CaCu3O12Rh4 in Im-3 | DFT (r2SCAN) | tensile strain at the peak stress 28 % | ideal tensile strength along a cube axis 24.7 GPa